formula; symmetry; functional; remark; result
hexagonal Nb₄N₂O; P-6m2, #187; MACE-MPA-0 (machine-learned potential); -; "volume of the conventional unit cell 90.75 Å³; number of formula units Z 1; volume per atom 12.96 Å³"
scheelite-type zirconium silicate; -; PET-OMAD-S+D3(BJ) (machine-learned potential); -; cell volume (24 atoms) 231.1 Å³
tetragonal Ti₂NbFe₃; P4/mmm, #123; r2SCAN; -; "unit-cell volume 83.40 Å³; number of formula units Z 1"
tetragonal SrBe₃P₃; P4₂mc, #105; r2SCAN; -; cell volume V (Z = 2) 230.4 Å³
rhombohedral SrCoGe₂O₆; R3, #146; r2SCAN+U; -; "unit-cell volume (hexagonal axes) 336.6 Å³; number of formula units Z 3"
orthorhombic PrOsSi; Pnma, #62; r2SCAN; -; unit cell volume (12 atoms) 230.5 Å³
Ti₂CdC MAX phase; -; PET-MAD-S 1.6 (machine-learned potential); -; "unit-cell volume (8 atoms) 118.7 Å³; volume per atom 14.83 Å³"
tetragonal cadmium selenide (CdSe); P4₂/mnm, #136; PET-MAD-S 1.6 (machine-learned potential); -; "volume of the unit cell 242.5 Å³; number of formula units Z 4; volume per atom 30.32 Å³"
orthorhombic VCr₃Al₅; Imm2, #44; PBEsol; -; "unit-cell volume 246.3 Å³; number of formula units Z 2; volume per atom 13.69 Å³"
monoclinic ordered PbS₀.₄Se₀.₂Te₀.₄; C2/m, #12; MACE-MPA-0 (machine-learned potential); -; cell volume V (20 atoms) 621.1 Å³
monoclinic HfZr₄C₄; C2/m, #12; r2SCAN; -; unit cell volume (18 atoms) 260.1 Å³
gamma′-TiCo₃; -; r2SCAN; doubtful; "volume of the conventional unit cell 46.18 Å³; number of formula units Z 1"
IrPdSi2; Pmn21; SevenNet-0 (machine-learned potential); doubtful: it relaxed to a cell whose proportions differ from the given one's by over 8%; cell volume (Z = 2) 117.8 Å³
rhombohedral Hf₂Ir₃Sn₂; R3m, #160; r2SCAN; -; "unit cell volume (hexagonal axes) 393.5 Å³; number of formula units Z 3"
NaCl-type yttrium arsenide; -; PBE; -; "unit-cell volume 197.7 Å³; number of formula units Z 4"
Zr3SnO8; I-42m; LDA; -; "unit cell volume 263.1 Å³; number of formula units Z 2"